{"formula": "Ca2GeS4", "sg": "Pnma", "xc": "DFT-r2SCAN", "net magnetisation per formula unit [Bohr magnetons]": 0.00}
{"formula": "Ca23InPaW7O48", "sg": "P1", "xc": "r²SCANh", "net magnetisation per formula unit [Bohr magnetons]": 0.00}
{"formula": "Sr16CrSi7O32", "sg": "P1", "xc": "r²SCAN0", "remark": "the magnetic order is undecided", "net magnetisation per formula unit [Bohr magnetons]": 2.00}
{"formula": "Li2GaVO4", "sg": "C2/m", "xc": "DFT (LDA)", "remark": "another spin order may be lower", "net magnetisation per formula unit [Bohr magnetons]": 2.00}
{"formula": "PbRuTeO6", "sg": "P312", "xc": "LAK", "remark": "other calculations of this phase find no net moment", "net magnetisation per formula unit [Bohr magnetons]": 2.00}
{"formula": "Na2CoV3O8", "sg": "R3c", "xc": "DFT-r2SCAN", "net magnetisation per formula unit [Bohr magnetons]": 0.00}
{"formula": "WMoTe4", "sg": "P-6m2", "xc": "optB86b-vdW", "net magnetisation per formula unit [Bohr magnetons]": 0.00}
{"formula": "PtSeS", "sg": "R3m", "xc": "r²SCAN+D4", "net magnetisation per formula unit [Bohr magnetons]": 0.00}
{"formula": "FeScAlCrTe6", "sg": "Cm", "xc": "r²SCAN+rVV10", "net magnetisation per formula unit [Bohr magnetons]": 0.00}
{"formula": "LuSBr", "sg": "Pmmn", "xc": "DFT-PBE", "net magnetisation per formula unit [Bohr magnetons]": 0.00}
{"formula": "K5Np3O12", "sg": "P-62m", "xc": "r²SCAN+U", "net magnetisation per formula unit [Bohr magnetons]": 0.00}
{"formula": "Cu3Au-type ScPt3", "xc": "r²SCAN+D4", "net magnetisation per formula unit [Bohr magnetons]": 0.00}
{"formula": "LiBaPrTeO6", "sg": "F-43m", "xc": "LDA+U", "remark": "doubtful; another spin order may be lower", "net magnetisation per formula unit [Bohr magnetons]": 2.0}
{"formula": "WFeB", "sg": "Pnma", "xc": "DFT-r2SCAN", "net magnetisation per formula unit [Bohr magnetons]": 0.00}
{"formula": "CsLi2Ba4As3", "sg": "P-3m1", "xc": "r²SCAN+rVV10", "remark": "the magnetic order is undecided", "net magnetisation per formula unit [Bohr magnetons]": 1.17}
{"formula": "BaGa2GeTe5", "sg": "C2", "xc": "DFT-r2SCAN", "net magnetisation per formula unit [Bohr magnetons]": 0.00}